Formula	Symmetry	Method	Computed smallest direct gap [eV]	Computed electronic band gap Eg with SOC included [eV]
VSe₄Br	#15	HSE06	0.50	0.49